Simulation summary

At the rev-vdW-DF2 level, CdSn₂O₃ (P4mm) shows a volume of the unit cell of 214.2 Å³ and a number of formula units Z of 2.
According to DFT-LDA, InTaS₂Se₂ (Pm) has a volume of the conventional unit cell (6 atoms) of 134.1 Å³.
According to r2SCAN+D3(BJ)-ATM, V5Zn (Cmmm) has a unit cell volume (12 atoms) of 157.9 Å³ and a volume per atom of 13.16 Å³.
At the hybrid DFT (HSE06) level, In₂SeBrCl₃ (Fmm2) shows a unit cell volume (Z = 4) of 939.2 Å³.
At the r2SCAN+rVV10 level, B₂O₃-I shows a unit cell volume of 133.0 Å³ and a number of atoms in the cell of 15.
At the DFT (PBEsol) level, Ge₂BiSbS₅ (Cm) shows a unit cell volume of 419.7 Å³ and a number of atoms in the cell of 18.
At the r2SCAN+rVV10 level, ZrSnTe₃ (Pnma) shows a unit cell volume (20 atoms) of 660.4 Å³.
According to r2SCAN+D4, β-SeCl₄ has a unit cell volume of 2166 Å³, a number of atoms in the cell of 80 and a volume per atom of 27.08 Å³.
According to DFT (r2SCAN), W₃OsC₄ (P6̄m2) has a cell volume V (8 atoms) of 82.16 Å³.
According to vdW-DF3-opt2, V3Cr (Fm-3m) has a cell volume of 201.0 Å³, a number of formula units Z of 4 and a volume per atom of 12.56 Å³.
At the DFT (r2SCAN) level, LaP5 (P21/m) shows a unit cell volume (24 atoms) of 524.2 Å³.
According to PET-MAD-S 1.6 (machine-learned potential), CuIn₃As₂Se₂ (P4̄m2) has a unit cell volume of 211.6 Å³ and a number of atoms in the cell of 8.
At the AM05 level, Cs₂LiInCl₆ (Fm3̄m) shows a unit-cell volume (40 atoms) of 1118 Å³.
At the DFT (r2SCAN) level, CaAg2Ge2 (I4/mmm) shows a volume of the unit cell (10 atoms) of 203.7 Å³.
At the MACE-MPA-0 (machine-learned potential) level, CaZnC₂O₆ (R3̄) shows a unit cell volume (hexagonal axes) of 335.2 Å³ and a number of formula units Z of 3.
At the r2SCAN+rVV10 level, Cs₂NaGaAs₂ (Ibam) shows a cell volume V of 736.3 Å³ and a number of formula units Z of 4.
According to DFT-LDA, Hf₃Se₂Te₄ (P3̄m1) has a unit-cell volume of 234.5 Å³ and a number of formula units Z of 1.
At the PET-OMat-S (machine-learned potential) level, Ni2PtFe (P4/mmm) shows a unit cell volume of 49.63 Å³, a number of formula units Z of 1 and a volume per atom of 12.41 Å³.
According to SevenNet-l3i5+D3(BJ) (machine-learned potential), SeP₂O₆F₂ (P3̄) has a unit cell volume of 147.6 Å³ and a number of formula units Z of 1.
At the AM05 level, Pt₂NiSi₆ (P3̄m1) shows a unit cell volume (9 atoms) of 135.9 Å³ and a volume per atom of 15.10 Å³.
According to DFT (PBEsol), Cu3TaAs2I2 (Cmm2) has a unit cell volume (Z = 2) of 381.8 Å³.
According to rev-vdW-DF2, TaMoO4 (P-6m2) has a unit-cell volume of 71.68 Å³ and a number of atoms in the cell of 6.
According to PET-OMat-S (machine-learned potential), RbAuS₂ (Pmmm) has a cell volume of 118.0 Å³ and a number of formula units Z of 1.
According to r2SCAN+D3, Co₄Nb₂O₉ (P3̄c1) (remark: D3 may have made this false) has a volume of the unit cell (30 atoms) of 321.0 Å³.